When Rh3NiAl2 (P4/mmm) is calculated with HSE06 hybrid DFT, the unit cell volume is 77.61 Å³, the number of formula units Z is 1 and the volume per atom is 12.94 Å³.

When the Sr-Zn-Al-Sn compound SrZn2AlSn (I4mm, #107) is calculated with r2SCAN meta-GGA, the unit cell volume is 225.3 Å³ and the number of atoms in the cell is 10.

We ran DFT (PBEsol) on Ni4SnSb (nickel tin antimonide) (P4mm, #99) and found that its unit cell volume (Z = 1) is 83.96 Å³ and its volume per atom is 13.99 Å³.

When the Pt-Ni-Ag-Cu compound Pt2NiAgCu8 (P2/m, #10) is calculated with MACE-MPA-0 (machine-learned potential), the unit cell volume is 157.3 Å³, the number of atoms in the cell is 12 and the volume per atom is 13.10 Å³.